DFT results

silicon (111) surface strained by +1% with iodine on two thirds of its sites and OH on the rest; PBEsol (remark: counted from the hydrogen-terminated face); change in surface stress (Δf): -0.544 N/m